Crystal	Space group	Case	Functional	Result
Cr3Rh(111) surface	Pm-3n	terminated by a half layer of Rh, with 3 Cr beneath	r2SCAN	outer atoms move out from slab middle (Rh) -0.12 Å
CaNiGe2(010) surface	Cmcm	Ge-terminated, with Ca beneath	r2SCAN	outer atoms move out from slab middle (Ge) -0.24 Å
LaZn2Al2	I4/mmm	(101) surface, ending in half a plane of La over Al	r2SCAN	outer atoms move out from slab middle (La) -0.17 Å
Ti6N5(131) surface	C2/m	Ti6N5-terminated, with Ti6N5 beneath	r2SCAN	outer atoms move out from slab middle (Ti) -0.10 Å; outer atoms move out from slab middle (N) 0.07 Å
BaPtGa(100) surface	P2_13	Pt-terminated, with BaGa beneath	r2SCAN	outer atoms move out from slab middle (Pt) -0.63 Å
HoNiO3(100) surface	Pnma	terminated by 2 O, with Ho beneath	r2SCAN	outer atoms move out from slab middle (O) -0.17 Å